Q: What does PET-OMat-S (machine-learned potential) give for In2AlGaB2N6 in P1?
A: The unit cell volume is 137.6 Å³, the number of formula units Z is 1 and the volume per atom is 11.47 Å³.

Q: What does HSE06 give for Ba2Ge2Te5 in Pna21?
A: The unit cell volume (Z = 4) is 1264 Å³ and the volume per atom is 35.12 Å³.

Task: estimate the r²SCAN+rVV10 result for elemental phosphorus (P) in I4_1/amd.
Answer: unit cell volume (4 atoms) 59.56 Å³

Q: What does r²SCAN+U give for NaTi2VO6 in C2/m?
A: The unit cell volume (Z = 4) is 461.2 Å³.

Q: What does PBE give for ZrCrP in Pnma?
A: The unit cell volume is 179.9 Å³ and the number of atoms in the cell is 12.

Task: estimate the r²SCAN+rVV10 result for HfSSe in P-3m1.
Answer: unit cell volume (Z = 2) 142.2 Å³

Task: estimate the vdW-DF-cx result for AlB2-type manganese diboride in P6/mmm.
Answer: unit cell volume 22.65 Å³, number of atoms in the cell 3 and volume per atom 7.550 Å³

Q: What does HSE06 give for Y5Sn3 in P63/mcm?
A: The unit cell volume is 455.5 Å³, the number of formula units Z is 2 and the volume per atom is 28.47 Å³.

Task: estimate the PET-OMat-S (machine-learned potential) result for SnGe3O8 in C2/m.
Answer: unit cell volume 250.6 Å³ and number of formula units Z 2

Task: estimate the PBEsol result for KLuTe2 in R-3m.
Answer: unit cell volume (hexagonal axes, Z = 3) 398.0 Å³

Task: estimate the PBEsol result for Fe3C2Ge in P63/mmc.
Answer: unit cell volume 115.2 Å³ and number of atoms in the cell 12

Task: estimate the r²SCAN+rVV10 result for CsTa9Mo6N18 in P-62m.
Answer: unit cell volume 415.1 Å³ and number of atoms in the cell 34

Q: What does r2SCAN give for glaserite K3NaS2O8?
A: The unit cell volume is 202.3 Å³ and the number of formula units Z is 1.

Task: estimate the rigid-ion Morse (force field) result for zinc metasilicate (ZnSiO3) in Ibam.
Answer: unit cell volume (Z = 8) 562.3 Å³

Task: estimate the r2SCAN result for ErRhP in I41md.
Answer: unit cell volume (Z = 4) 216.0 Å³

Task: estimate the PBE+U result for GdNi3Al9 in R32.
Answer: unit cell volume (hexagonal axes, Z = 6) 1269 Å³ and volume per atom 16.27 Å³

Task: estimate the HSE06 result for Cu3BiS4 in I-42m.
Answer: unit cell volume (16 atoms) 326.0 Å³

Q: What does r2SCAN give for TbIrSi in Pnma?
A: The unit cell volume (12 atoms) is 215.5 Å³.

Task: estimate the HSE06+D3 result for Bi2SSe2 in R-3m.
Answer: unit cell volume (hexagonal axes) 421.5 Å³, number of formula units Z 3 and volume per atom 28.10 Å³

Task: estimate the r²SCAN+U result for La3Ni2O7 in I4/mmm.
Answer: unit cell volume 301.0 Å³ and number of atoms in the cell 24

Q: What does PBE give for orthorhombic platinum monogermanide?
A: The unit cell volume (Z = 4) is 134.9 Å³.

Task: estimate the PBEsol result for Sc2In3GaN6 in Cm.
Answer: unit cell volume (24 atoms) 280.0 Å³ and volume per atom 11.67 Å³

Q: What does EAM (force field) give for Ni2Ag2Cu3Al3 in Cm?
A: The unit cell volume (20 atoms) is 302.0 Å³.

Q: What does r2SCAN give for MnPdHg8 in I4/mmm?
A: The unit cell volume is 986.0 Å³, the number of atoms in the cell is 40 and the volume per atom is 24.65 Å³.